Computed values

HSE run on gallium titanium oxide Ga4TiO8 [C2/m, #12] finished: mean atomic volume = 11.2 Å^3/atom
rVV10 run on gamma-Ag2WO4 [Fd-3m] finished: mean atomic volume = 15.0 Å^3/atom